{"formula": "Ba2AlSbSe5", "sg": "Cmc21", "xc": "r2SCAN+rVV10", "isochoric heat capacity (50 K) [J/(mol K)]": 100.8, "isochoric heat capacity (100 K) [J/(mol K)]": 166.5, "isochoric heat capacity (200 K) [J/(mol K)]": 204.3, "isochoric heat capacity (298 K) [J/(mol K)]": 215.1, "isochoric heat capacity (600 K) [J/(mol K)]": 222.3, "isochoric heat capacity (1000 K) [J/(mol K)]": 223.2}
{"formula": "Ga4Sb3As", "sg": "P-43m, cubic", "xc": "r2SCAN+rVV10", "isochoric heat capacity (50 K) [J/(mol K)]": 68.0, "isochoric heat capacity (100 K) [J/(mol K)]": 132.0, "isochoric heat capacity (200 K) [J/(mol K)]": 176.8, "isochoric heat capacity (298 K) [J/(mol K)]": 188.8, "isochoric heat capacity (600 K) [J/(mol K)]": 196.8, "isochoric heat capacity (1000 K) [J/(mol K)]": 198.4}